Calculated properties

| Compound | Space group | Case | Method | X-ray absorption cross section at the first maximum of the nitrogen K edge from the Bethe–Salpeter equation [Mb] |
|---|---|---|---|---|
| N2O9Si6 | R-3c, No. 167 | element: N | the Bethe-Salpeter equation for an X-ray absorption spectrum (on r2SCAN's bands) | 3.77 |